V3MnO [P4/mmm] by r2SCAN -> V/N 13 Å³/atom
Sr3Pb3N2Bi2 [P-3m1, #164], at 4 GPa by PET-OMat-S (machine-learned potential) -> V/N 26 Å³/atom
Cu3Te4 [C2/m, #12] by r2SCAN+rVV10 -> V/N 24 Å³/atom
Zr5In4Al [P4/mmm, #123] by r2SCAN -> V/N 21 Å³/atom